strained cells' stresses (r²SCAN) predicts that Cu2PdWTe4 (space group P-42m) (temperature: 300, bands: hse06, carriers: electrons, doping: 19) has a longitudinal elastic constant supplied to AMSET of 67 GPa. r²SCAN+rVV10 gives AuTe₂Cl (space group Cmcm) a magnetic moment per atom of 0.00 μ_B/atom. GLLB-SC gives LiOH (space group P4/nmm) (uniaxial strain ∥ [100]: -0.75%) a calculated minimum vertical band gap of 8.312 eV. PBEsol gives Mg3NF3 (space group Pm-3m) (-1.2% biaxial strain in the (111) plane) (remark: without LO-TO splitting) a highest-frequency Γ mode without LO–TO splitting of 604 cm^-1.